tetragonal Au₈Zn₅Ga (I4̄) was studied in r2SCAN, where its plasma frequency ω_p equals 6.07 eV, its rms Fermi velocity ⟨v_F²⟩^(1/2) equals 9.20 ×10⁵ m/s, its ρλ equals 12.9 ×10⁻¹⁶ Ω m², its smallest principal plasma frequency equals 5.99 eV, its maximum plasma energy ħω_p equals 6.12 eV and its best-axis ρλ equals 12.9 ×10⁻¹⁶ Ω m².

Within r2SCAN, TcBe22 (Fd-3m) is found to have a plasma frequency ω_p of 3.46 eV, an rms Fermi velocity ⟨v_F²⟩^(1/2) of 4.94 ×10⁵ m/s and a ρλ of 23.1 ×10⁻¹⁶ Ω m².

Within r2SCAN, cubic TiPdAgIn (F4̄3m) is found to have a plasma frequency ω_p of 3.32 eV, an rms Fermi velocity ⟨v_F²⟩^(1/2) of 3.84 ×10⁵ m/s and a ρλ of 17.5 ×10⁻¹⁶ Ω m².

IrZn4 (C2/c) was studied in r2SCAN, where its plasma frequency ω_p equals 3.85 eV, its rms Fermi velocity ⟨v_F²⟩^(1/2) equals 4.74 ×10⁵ m/s, its ρλ equals 17.5 ×10⁻¹⁶ Ω m², its smallest principal plasma frequency equals 3.46 eV, its maximum plasma energy ħω_p equals 4.18 eV and its best-axis ρλ equals 15.4 ×10⁻¹⁶ Ω m².

tetragonal Sc₂CuSb₄ (P4̄m2) was studied in r2SCAN, where its plasma frequency ω_p equals 5.15 eV, its rms Fermi velocity ⟨v_F²⟩^(1/2) equals 8.13 ×10⁵ m/s, its ρλ equals 16.2 ×10⁻¹⁶ Ω m², its smallest principal plasma frequency equals 2.60 eV, its maximum plasma energy ħω_p equals 6.03 eV and its best-axis ρλ equals 12.2 ×10⁻¹⁶ Ω m².

Within r2SCAN, orthorhombic V₃Rh₃Pt₂ (Pmmm) is found to have a plasma frequency ω_p of 3.43 eV, an rms Fermi velocity ⟨v_F²⟩^(1/2) of 2.83 ×10⁵ m/s, a ρλ of 13.3 ×10⁻¹⁶ Ω m², a smallest principal plasma frequency of 2.72 eV, a maximum plasma energy ħω_p of 3.79 eV and a best-axis ρλ of 11.5 ×10⁻¹⁶ Ω m².

tetragonal La₄IrS₃ (I4/mmm) was studied in r2SCAN+rVV10, where its plasma frequency ω_p equals 2.90 eV, its rms Fermi velocity ⟨v_F²⟩^(1/2) equals 2.91 ×10⁵ m/s, its ρλ equals 19.0 ×10⁻¹⁶ Ω m², its smallest principal plasma frequency equals 2.29 eV, its maximum plasma energy ħω_p equals 3.16 eV and its best-axis ρλ equals 17.2 ×10⁻¹⁶ Ω m².

orthorhombic Zr₃RhSe (Cmcm) was studied in r2SCAN, where its plasma frequency ω_p equals 2.88 eV, its rms Fermi velocity ⟨v_F²⟩^(1/2) equals 3.97 ×10⁵ m/s, its ρλ equals 24.8 ×10⁻¹⁶ Ω m², its smallest principal plasma frequency equals 2.13 eV, its maximum plasma energy ħω_p equals 3.81 eV and its best-axis ρλ equals 15.9 ×10⁻¹⁶ Ω m².

Within r2SCAN, tetragonal Ce₂IrIn₈ (P4/mmm) is found to have a plasma frequency ω_p of 3.33 eV, an rms Fermi velocity ⟨v_F²⟩^(1/2) of 4.63 ×10⁵ m/s, a ρλ of 23.1 ×10⁻¹⁶ Ω m², a smallest principal plasma frequency of 2.15 eV, a maximum plasma energy ħω_p of 3.78 eV and a best-axis ρλ of 18.8 ×10⁻¹⁶ Ω m².

Within r2SCAN, tetragonal ZrZn₁₁ (I4₁/amd) is found to have a plasma frequency ω_p of 3.51 eV, an rms Fermi velocity ⟨v_F²⟩^(1/2) of 5.26 ×10⁵ m/s, a ρλ of 22.8 ×10⁻¹⁶ Ω m², a smallest principal plasma frequency of 3.37 eV, a maximum plasma energy ħω_p of 3.77 eV and a best-axis ρλ of 19.4 ×10⁻¹⁶ Ω m².

orthorhombic Sr₂Zn₃Sn (Fmmm) was studied in r2SCAN, where its plasma frequency ω_p equals 2.90 eV, its rms Fermi velocity ⟨v_F²⟩^(1/2) equals 4.10 ×10⁵ m/s, its ρλ equals 26.3 ×10⁻¹⁶ Ω m², its smallest principal plasma frequency equals 2.13 eV, its maximum plasma energy ħω_p equals 3.28 eV and its best-axis ρλ equals 20.5 ×10⁻¹⁶ Ω m².

monoclinic Y₅HfN₆ (C2/m) was studied in r2SCAN, where its plasma frequency ω_p equals 3.85 eV, its rms Fermi velocity ⟨v_F²⟩^(1/2) equals 7.92 ×10⁵ m/s, its ρλ equals 26.6 ×10⁻¹⁶ Ω m², its smallest principal plasma frequency equals 3.63 eV, its maximum plasma energy ħω_p equals 4.18 eV and its best-axis ρλ equals 23.0 ×10⁻¹⁶ Ω m².